Computed values

crystal	space group	system	method	result	experiment
alpha-quartz-type GaAsO4	P3121	-	r2SCAN+rVV10	ρ 4.34 g/cm³; E_coh per atom 4.60 eV/atom	density = 4.2 g/cm³ (hexagonal, calculated from X-ray cell)
NaMgBO3	C2/m	-	r2SCAN, of the electrons alone, at long wavelengths	n_max − n_min 0.094; optical index n 1.509	-
tetragonal LiScS2 (lithium scandium sulfide)	#141	-	DFT (r2SCAN)	average volume per atom 17.8 Å^3/atom	-
monoclinic Re-Ni-Ir compound Re2Ni2Ir	#11	-	DFT (r2SCAN)	B0 334 GPa	-
monoclinic LiCs3BS4	#12	-	DFT (PBE)	ΔEf -1.03 eV/atom	-
Mg3Ru2	P4132	-	DFT (r2SCAN)	ΔEf -0.14 eV/atom	-
orthorhombic YNiSi (yttrium nickel silicide)	#62	-	DFT (r2SCAN)	ΔEf -0.83 eV/atom	-
MnP-type VAs	-	spin-paired calculation	DFT (r2SCAN)	ρ 6.90 g/cm³; E_coh per atom 4.34 eV/atom; density of states at the Fermi level 0.407 per eV per atom	VAs (Pnma): density = 6.28 g/cm³